DFT results

compound, symmetry, functional, result
Sc3Hf2N4, "C2/m, #12", r2SCAN, volume of the unit cell (18 atoms) 230.4 Å³; volume per atom 12.80 Å³
Ca5Se4Te, "I4/m, #87", HSE06, volume of the unit cell 550.5 Å³; number of atoms in the cell 20; volume per atom 27.52 Å³
Ti4MoGeSi2, "Imm2, #44", PBEsol, volume of the unit cell 235.8 Å³; number of atoms in the cell 16
Mg2Nb2O7, "C2/m, #12", LDA, volume of the unit cell (22 atoms) 291.1 Å³